First-principles data

Task: estimate the DFT (r2SCAN) result for CsLiCaS2 (I-4m2) (remark: without LO-TO splitting).
Answer: highest Γ-point phonon frequency 331 cm⁻¹